Simulation summary

Task: estimate the r2SCAN+rVV10 result for Ag5TiS4 in P-1.
Answer: volume of the conventional unit cell (60 atoms) 1130 Å³

Q: What does SevenNet-l3i5 (machine-learned potential) give for cadmium selenate in Cmcm, orthorhombic?
A: The volume of the conventional unit cell (24 atoms) is 367.0 Å³ and the volume per atom is 15.29 Å³.

Q: What does GGA-PBEsol give for LaNiO$_{3}$ in R-3c, rhombohedral?
A: The volume of the conventional unit cell (hexagonal axes) is 327.9 Å³, the number of formula units Z is 6 and the volume per atom is 10.93 Å³.

Q: What does r²SCAN give for Ba$_{2}$CdO$_{3}$ in C2/c, monoclinic?
A: The volume of the conventional unit cell (48 atoms) is 921.1 Å³.

Q: What does r2SCAN+rVV10 give for Ag₂CdGeS₃Se in Cm, no. 8?
A: The volume of the conventional unit cell (Z = 2) is 373.8 Å³.

Q: What does PET-OMAD-S (machine-learned potential) give for MoPd$_{2}$Si$_{3}$ in Pmc2$_{1}$, orthorhombic?
A: The volume of the conventional unit cell is 172.1 Å³ and the number of formula units Z is 2.

Task: estimate the MACE-MPA-0 (machine-learned potential) result for TiTaO$_{4}$ in I-4m2, tetragonal.
Answer: volume of the conventional unit cell 150.5 Å³, number of formula units Z 2 and volume per atom 12.54 Å³

Q: What does optB86b-vdW give for 1T-niobium(IV) telluride in P-3m1, trigonal?
A: The volume of the conventional unit cell (3 atoms) is 79.17 Å³.